DFT results

1. Rb2VI4Cl2 [C2/m]: r²SCAN+U+rVV10 electron mass 23° off the ab-plane normal 4.1 m0, electron effective mass along b 4.9 m0, electron effective mass at 4° from [10−1] 5.1 m0